| Formula | Space group | Functional | Wave-like tunneling fraction of the lattice thermal conductivity at 300 K from r2SCAN with van der Waals corrections [%] | Mean fractional phonon linewidth ⟨Γ/ω⟩ at T = 300 K from vdW-corrected r²SCAN [%] | Phonon mean-free-path at a normalised accumulated thermal conductivity of 0.5 at 300 K (Peierls–Boltzmann equation, r²SCAN) [nm] | Direction-averaged phonon thermal conductivity of the isotopically pure crystal at 300 K from the Boltzmann transport equation with r2SCAN [W/mK] | Proportion of heat-carrying phonon scattering due to four-phonon interactions in an r2SCAN BTE calculation at 300 K [%] | Highest principal lattice thermal conductivity (LTC) at 300 K from an r2SCAN phonon BTE calculation [W/mK] |
|---|---|---|---|---|---|---|---|---|
| ThP2S6 | No. 84 | r²SCAN+rVV10 | 5 | 1.9 | 50.5 | 1.87 | 20 | 2.15 |